Calculated properties

C16H15N3OS (space group #2) by r2SCAN+rVV10 -> electron mass 3° off the [10−1] direction 1.6 m_0, electron effective mass me* at 24° from a 3.3 m_0, electron effective mass at 7° from the normal to the ac plane 17 m_0
ZnBeI4 (space group #23) by r2SCAN+rVV10 -> abs(CQ) for Be 0.064 MHz, position of the highest-frequency peak in the beryllium NQR spectrum 0.032 MHz, principal component of the electric field gradient at the iodine site -37.4 ×10²¹ V/m², asymmetry parameter of the electric field gradient at I 0.13, abs(CQ) for I 621 MHz, position of the highest-frequency peak in the iodine NQR spectrum 186 MHz
ThGeN (space group #11) by r2SCAN meta-GGA -> occupation n_6d per Th atom 1.9, centroid of the occupied Th 6d PDOS (EF = 0) -3.27 eV, occupation n_5f per Th atom 0.6, centroid of the occupied Th 5f PDOS (EF = 0) -2.09 eV, occupation n_4s per Ge atom 1.4, centroid of the occupied Ge 4s PDOS (EF = 0) -8.33 eV
LaOCl on MoSeTe by HSE06 with r2SCAN's spin-orbit shift -> computed bandgap of MoSeTe 1.59 eV, computed bandgap of LaOCl 5.90 eV
ZrPt2Ga (space group #194) by PET-MAD-S 1.6 (machine-learned potential) (remark: without LO-TO splitting) -> highest optical phonon frequency at Γ 212 cm-1
triclinic CaGe2O5, neutral vacant Ca site (VCa), calcium chemical potential at its upper limit by r2SCAN meta-GGA -> E_f 10.52 eV
Li14P2O3N6 (space group #147) by r2SCAN meta-GGA -> vib. free energy (50 K) 89 meV/atom, vib. free energy (100 K) 89 meV/atom, vib. free energy (200 K) 85 meV/atom, vib. free energy (298 K) 76 meV/atom, vib. free energy (600 K) 16 meV/atom, vib. free energy (1000 K) -115 meV/atom
Co3Pd2Pt3 (space group #156) by EAM (force field) -> lowest Γ-point phonon frequency excluding acoustic modes (imaginary reported as negative) 31.19 cm-1
Ba2Ca3Si2N6 (space group #12) by r2SCAN meta-GGA -> volume per atom 16.3 Å³ per atom
ZnInON (space group #29) by r2SCAN+rVV10 -> lattice thermal conductivity along the most conductive direction at room temperature (BTE, r2SCAN) 29.38 W/m·K
SrSc2Pd9 (space group R-3m) by r2SCAN meta-GGA -> Drude plasma energy ħΩ_p 3.16 eV, root-mean-square Fermi velocity 3.02 ×10⁵ m/s, bulk resistivity × electron mean free path 16.7 ×10⁻¹⁶ Ω m², ħω_p,min 2.34 eV, largest principal value of ωp 3.50 eV, ρλ along the most favorable axis 14.3 ×10⁻¹⁶ Ω m²
GaB4AsSb4 (space group R3m) by DFT (PBEsol) -> electron effective mass 0.31 m_0
film of BaHBr(001) on InGaAs2(100) [zincblende (110)] by r2SCAN+rVV10 -> work of separation 0.22 J/m², shortest interfacial contact distance 3.13 Å, interface dipole barrier 0.05 eV
dithorium oxide phosphate (space group #64), La atom occupying a Th lattice site (LaTh) by r2SCAN with HSE06 band edges -> charge-state transition level (0/−1) referenced to the VBM 1.42 eV, charge-state transition level (0/−1) under the CBM 5.53 eV
CaLa3Au4 (space group #139) by r2SCAN meta-GGA -> real dielectric function ε1(633 nm) -8.4, imaginary part of the dielectric function at 633 nm 15
film of SrS2(001) on InAs(100) by r2SCAN+rVV10 -> shortest interfacial contact distance 2.31 Å, interface dipole barrier 0.22 eV
Al2Cu (space group C2/m) by r2SCAN meta-GGA -> electron-phonon coupling constant λ 0.344, electron mean free path at room temperature 15.61 nm
Sn3SeS3 (space group #11) by HSE06 hybrid DFT -> computed minimum direct energy gap 0.18 eV, computed SOC-corrected band gap 0.18 eV, computed smallest direct gap including spin–orbit coupling (SOC) 0.18 eV
PdBi (space group #194), neutral vacant Pd site (VPd), palladium chemical potential at its upper limit by r2SCAN meta-GGA -> E_f (unrelaxed) 0.84 eV, ΔM_tot 0.0 μ_B
LaCoPtSi2 (space group #129) by DFT-LDA -> near-Fermi-level density of states (DOS, window half-width ≈ 0.2 eV) 0.601 states/eV per atom, near-EF spin polarization 4.21 %, max. atomic spin moment ms 0.469 μ_B
Y5Bi4Se (space group #87) by HSE06 hybrid DFT (remark: doubtful: it includes the strain energy of another functional's geometry) -> formation energy -1.31 eV atom⁻¹
FeIr6Pt (space group #123), Co atom occupying an Ir lattice site (CoIr) (next to 2 Fe, 8 Ir and 2 Pt), substitution level 1/24 by r2SCAN+rVV10 (remark: doubtful: it includes the strain energy of another functional's geometry) -> energy of substitution 0.03 eV
LaIn3 (space group #221) by r2SCAN meta-GGA -> average Bader volume of La 23.8 Å³, average Bader volume of In 28.2 Å³
AgZnAsS3 (space group #9), neutral vacant As site (VAs), arsenic chemical potential at its upper limit by r2SCAN meta-GGA -> E_f (unrelaxed) 3.60 eV, ΔM_tot 1 μ_B
In2TeS4 (space group I4/m) by r2SCAN+rVV10 -> lattice thermal conductivity along the most conductive direction at room temperature (BTE, r2SCAN) 4.54 W/m·K
RbAgZrSe2S (space group #11) by r2SCAN with spin–orbit coupling -> SOC-corrected r2SCAN band gap 0.69 eV
Ag0.75Cu0.25GaS2 (space group #122), substitutionally disordered alloy by r2SCAN meta-GGA -> mixing energy 10.6 meV/atom, interaction parameter Ω 0.226 eV per shared site, volumetric mass density 4.61 g/cm3, relative volume deviation from Vegard's law -0.1 %
film of Ru7B3(10-10) on ScTaO4(010) by r2SCAN+rVV10 (remark: this method failed a lab check: work of separation) -> work of separation 1.39 J/m²
MgTiIn2 (space group #123) by r2SCAN meta-GGA -> Fermi-level density of states 0.52 per eV per atom
VMoIrSi (space group #216) by r2SCAN meta-GGA (remark: metallic, and in good metals electrons carry most of the heat) -> K/μ 2.47, longitudinal speed of sound 6.10 km/s, transverse speed of sound 3.13 km/s, Debye sound velocity vD 3.51 km/s, θD 439 K, minimum lattice contribution to the thermal conductivity 1.2 W/m·K
Mg3Au (space group #194) by r2SCAN meta-GGA -> elastic shear modulus 33.0 GPa, Young's modulus of elasticity 84.7 GPa, Poisson's ratio (μ) 0.28, volumetric mass density 5.60 g/cm3, K 64.5 GPa, elastic anisotropy index Aᵁ 0.46
Sr3Cu2Fe2O5Se2 (space group #139) by r2SCAN meta-GGA -> net magnetization 0.00 μB per atom